{"compound": "TlCdInI₅Br", "space_group": "P1", "method": "MACE-MPA-0 (machine-learned potential)", "unit cell volume [Å³]": 389.9, "number of formula units Z": 1, "volume per atom [Å³]": 43.32}
{"compound": "TiW2CrN4", "space_group": "P-6m2", "method": "PET-OMat-S (machine-learned potential)", "unit cell volume (8 atoms) [Å³]": 78.72, "volume per atom [Å³]": 9.840}